Computed values

| Compound | Symmetry | System | Theory | Result |
|---|---|---|---|---|
| AsP5 | Cm | at a temperature of 300 K | r2SCAN+rVV10 | median vg of heat-carrying phonons along the direction of lowest κ 1.4 km/s; κ-weighted median phonon lifetime for transport along the least conductive direction 44 ps |
| Mg5TeSe4 | P3m1 | at a temperature of 300 K | r2SCAN+rVV10 | median vg of heat-carrying phonons along the direction of lowest κ 2.0 km/s; κ-weighted median phonon lifetime for transport along the least conductive direction 77 ps |
| Yb3P6O6N8 | P-3 | at 300 K | r²SCAN | median vg of heat-carrying phonons along the direction of lowest κ 0.93 km/s; κ-weighted median phonon lifetime for transport along the least conductive direction 1.4 ps |
| K2Co3V2O8(OH)2 | C2/m | at 300 K | r2SCAN+U | median heat-carrier speed in the most thermally conductive direction 2.4 km/s; median phonon scattering time for heat-carrying modes in the direction of best heat conduction 7.8 ps |
| Sn2ZrSe4 | Pbam | at a temperature of 300 K | r2SCAN+rVV10 | median vg of heat-carrying phonons along the direction of lowest κ 0.65 km/s; κ-weighted median phonon lifetime for transport along the least conductive direction 5.9 ps |
| orthorhombic CuSrO2 | - | at a temperature of 600 K | r²SCAN | median heat-carrier speed in the most thermally conductive direction 2.7 km/s; median phonon scattering time for heat-carrying modes in the direction of best heat conduction 3.4 ps |
| Gd2OSeF2 | P63/m | at a temperature of 600 K | r²SCAN | median heat-carrier speed in the most thermally conductive direction 1.7 km/s; median phonon scattering time for heat-carrying modes in the direction of best heat conduction 3.9 ps |
| CeLa2Cs2S6 | C2/m | at a temperature of 300 K | r2SCAN+rVV10 | median vg of heat-carrying phonons along the direction of lowest κ 1.1 km/s; κ-weighted median phonon lifetime for transport along the least conductive direction 11 ps |
| ULaO2Cl2 | P4mm | at a temperature of 300 K | r2SCAN+U | median heat-carrier speed in the most thermally conductive direction 2.0 km/s; median phonon scattering time for heat-carrying modes in the direction of best heat conduction 4.4 ps |
| Pt3MnO8 | R-3m | at a temperature of 600 K | r2SCAN+rVV10 | median heat-carrier speed in the most thermally conductive direction 2.9 km/s; median phonon scattering time for heat-carrying modes in the direction of best heat conduction 17 ps |
| Pd3Mg2O8 | C2/m | at a temperature of 300 K | r²SCAN | median vg of heat-carrying phonons along the direction of lowest κ 2.4 km/s; κ-weighted median phonon lifetime for transport along the least conductive direction 44 ps |
| GeP2 | Pbam | at a temperature of 600 K | r2SCAN+rVV10 | median heat-carrier speed in the most thermally conductive direction 2.5 km/s; median phonon scattering time for heat-carrying modes in the direction of best heat conduction 13 ps |
| NiCsI3 | P63/mmc | at a temperature of 300 K | r2SCAN+U+rVV10 | median heat-carrier speed in the most thermally conductive direction 1.4 km/s; median phonon scattering time for heat-carrying modes in the direction of best heat conduction 3.2 ps |
| LiH2PO4 | Pna21 | at a temperature of 300 K | r²SCAN | v_median of heat-carrying phonons 2.8 km/s |
| LaYS3 | P21/m | at 300 K | r²SCAN | median vg of heat-carrying phonons along the direction of lowest κ 1.5 km/s; κ-weighted median phonon lifetime for transport along the least conductive direction 9.0 ps |
| PtGeSeS2 | C2/m | at a temperature of 600 K | r2SCAN+rVV10 | median heat-carrier speed in the most thermally conductive direction 2.6 km/s; median phonon scattering time for heat-carrying modes in the direction of best heat conduction 13 ps |
| AgIrTeO6 | P-31c | at 300 K | r²SCAN | median vg of heat-carrying phonons along the direction of lowest κ 1.1 km/s; κ-weighted median phonon lifetime for transport along the least conductive direction 14 ps |
| Be2RbF5 | C2 | at a temperature of 300 K | r²SCAN | median heat-carrier speed in the most thermally conductive direction 1.6 km/s |
| AlNbO4 | I41md | at 300 K | r²SCAN | v_median of heat-carrying phonons 4.4 km/s |
| Al2SrSe2S2 | Cccm | at a temperature of 600 K | r2SCAN+rVV10 | median heat-carrier speed in the most thermally conductive direction 1.8 km/s; median phonon scattering time for heat-carrying modes in the direction of best heat conduction 3.8 ps |
| ScAgTe2O8 | Cmmm | at a temperature of 300 K | r²SCAN | median heat-carrier speed in the most thermally conductive direction 2.8 km/s; median phonon scattering time for heat-carrying modes in the direction of best heat conduction 3.3 ps |
| Sr2ZnSbP | Cmc21 | at 600 K | r2SCAN+rVV10 | median heat-carrier speed in the most thermally conductive direction 1.5 km/s; median phonon scattering time for heat-carrying modes in the direction of best heat conduction 4.8 ps |
| CrPTeS3 | C2/m | at 600 K | r2SCAN+rVV10 | median heat-carrier speed in the most thermally conductive direction 2.3 km/s; median phonon scattering time for heat-carrying modes in the direction of best heat conduction 14 ps |
| TiI4O12 | P-1 | at a temperature of 300 K | r2SCAN+rVV10 | median vg of heat-carrying phonons along the direction of lowest κ 1.4 km/s; κ-weighted median phonon lifetime for transport along the least conductive direction 2.3 ps |